formula & symmetry & functional & result \\
\hline
Li$_3$Mn$_2$(PO$_4$)$_3$ & Pna2$_1$, #33 & r2SCAN+U & volume of the unit cell (Z = 4) 898.4 Å³ \\
Ca$_3$CTe & Pm$\bar{3}$m, #221 & rSCAN & unit cell volume (5 atoms) 125.9 Å³ \\
Hf$_3$NbO$_8$ & Pm$\bar{3}$m, #221 & r2SCAN+rVV10 & unit cell volume (Z = 1) 125.9 Å³ \\
Ba$_2$TiNbO$_6$ & P4/mmm, #123 & PBE & unit cell volume 136.3 Å³; number of atoms in the cell 10; volume per atom 13.63 Å³ \\
YTiSi & P4/nmm, #129 & PBE & unit cell volume (6 atoms) 123.7 Å³ \\
CsK(ClO$_4$)$_2$ & P4, #75 & HSE06 & volume of the unit cell (12 atoms) 220.4 Å³ \\
Y$_4$Sn$_2$C & I4/mmm, #139 & r2SCAN & cell volume 365.8 Å³; number of atoms in the cell 14 \\
CeZr$_2$CN$_2$ & C2/m, #12 & r2SCAN & conventional cell volume (Z = 4) 326.6 Å³ \\
Sr$_3$Ir$_4$Ge$_4$ & I$\bar{4}$3m, #217 & r2SCAN & volume of the conventional unit cell 458.3 Å³; number of formula units Z 2 \\
AgAlTeS & Cc, #9 & HSEsol & cell volume V (16 atoms) 398.1 Å³ \\
Nb$_3$InN$_4$ & Pm$\bar{3}$m, #221 & PBEsol & unit cell volume 88.37 Å³; number of atoms in the cell 8 \\
Hf$_3$TaP$_4$ & P3m1, #156 & rev-vdW-DF2 & unit cell volume 139.1 Å³; number of formula units Z 1 \\